compound & symmetry & theory & remark & result \\
\hline
Ta$_2$WS$_6$ & Cm, No. 8 & r2SCAN & - & calculated density 6.85 g/cm³; energy above the convex hull of competing phases 7 meV per atom; atomization energy per atom 5.72 eV atom⁻¹; density of states at the Fermi energy 0.42 per eV per atom \\
amorphous silicon lanthanum phosphorus oxide (La/(Si+La+P) = 0.29, P/(Si+La+P) = 0.05) & - & r2SCAN+rVV10 & a learned potential made the glass & mass density (ρ) 3.635 g/cm³; Young's modulus (Y) 57.328 GPa; mean cationic coordination number ⟨CN⟩ 4.820; average bond length d$_{avg}$ 1.978 Å; formation energy -3.185 eV atom⁻¹ \\
amorphous Y65Zr19Hf10Ta6 oxide & - & r2SCAN+rVV10 & a learned potential made the glass & mass density (ρ) 5.89 g/cm³ \\
Al$_2$CS & I$\bar{4}$2d, No. 122 & r2SCAN & - & calculated density 2.67 g/cm³; energy above the convex hull of competing phases -23 meV per atom; atomization energy per atom 5.16 eV atom⁻¹ \\